Formula, Symmetry, System, Method, Remark, Result
cubic gallium antimonide, -, +2.4% shear strain between [001] and [110], r2SCAN, -, ΔE vs. the undeformed cell 2.252 meV/atom; σ_shear 1.043 GPa
Sc9Hf2Zr, Immm, "-2.25% uniaxial strain along [010], other dimensions held", SevenNet-0 (machine-learned potential), -, ΔE vs. the undeformed cell 3.599 meV/atom; longitudinal stress in uniaxial tension (+) or compression (−) -2.086 GPa
Ga5P3As2, C2, +3.38% shear strain between [010] and [001], PBEsol, -, ΔE vs. the undeformed cell 4.716 meV/atom; σ_shear 2.119 GPa
rock-salt InSe, Fm-3m, +0.75% biaxial strain in the (001) plane, PBEsol, "doubtful: the k-mesh, or the interpolation on it, may be too coarse", ΔE vs. the undeformed cell 0.953 meV/atom; ⟨σ∥⟩ (tension positive) 0.748 GPa
LaPdCuZn, "R3m, rhombohedral", "-1.5% biaxial strain in the (0001) plane, other dimensions held", PET-OMat-S (machine-learned potential), -, ΔE vs. the undeformed cell 5.168 meV/atom; ⟨σ∥⟩ (tension positive) -2.844 GPa
Sn₃Ge₈Si, "P3m1, trigonal", +6.75% shear strain between [11-20] and [0001], optB88-vdW, -, ΔE vs. the undeformed cell 10.47 meV/atom; σ_shear 1.798 GPa
Al₃InS₆, "Cm, monoclinic", +3% biaxial strain in the (001) plane, PBEsol, -, ΔE vs. the undeformed cell 9.460 meV/atom; ⟨σ∥⟩ (tension positive) 1.928 GPa
TaNi₅, "Cmmm, orthorhombic", -2.25% biaxial strain in the (001) plane, EAM (force field), -, ΔE vs. the undeformed cell 10.03 meV/atom; ⟨σ∥⟩ (tension positive) -6.401 GPa
VPbO₂, "R3̄m, rhombohedral", +2% uniaxial strain along [1-100], HSE06, doubtful, ΔE vs. the undeformed cell -7.881 meV/atom
ZrSHCl, R3m, +1.2% uniaxial strain along [1-100], r2SCAN+D3(BJ), -, ΔE vs. the undeformed cell 1.226 meV/atom; longitudinal stress in uniaxial tension (+) or compression (−) 1.918 GPa
titanite-type CaGe2O5, C2/c, -1% biaxial strain in the (001) plane, SevenNet-0 (machine-learned potential), -, ΔE vs. the undeformed cell 1.726 meV/atom; ⟨σ∥⟩ (tension positive) -2.367 GPa
MgHg₇S₄Se₄, "P3m1, trigonal", -1.2% biaxial strain in the (11-20) plane, r2SCAN, -, ΔE vs. the undeformed cell 1.631 meV/atom; ⟨σ∥⟩ (tension positive) -0.775 GPa
VCo₂Zn, "P4/mmm, tetragonal", +1.5% shear strain between [110] and [001], PET-OMat-S (machine-learned potential), -, ΔE vs. the undeformed cell 0.740 meV/atom; σ_shear 1.328 GPa
CsPSSe2, Immm, +0.8% uniaxial strain along [100], PET-OMAD-S (machine-learned potential), -, ΔE vs. the undeformed cell 0.184 meV/atom; longitudinal stress in uniaxial tension (+) or compression (−) 0.218 GPa
In₄AlN₄Sb, "R3m, rhombohedral", -2% biaxial strain in the (0001) plane, PET-MAD-S 1.6 (machine-learned potential), -, ΔE vs. the undeformed cell 10.79 meV/atom; ⟨σ∥⟩ (tension positive) -5.012 GPa